{"formula": "Pd6AgAs", "sg": "C2/m", "xc": "r²SCAN", "Ag-site Vzz [×10²¹ V/m²]": -2.27, "quadrupole asymmetry parameter for silver": 0.55, "As-site Vzz [×10²¹ V/m²]": -7.55, "quadrupole asymmetry parameter for arsenic": 0.30, "absolute value of the nuclear quadrupole coupling constant of arsenic [MHz]": 56.8, "highest NQR transition frequency for As [MHz]": 28.8}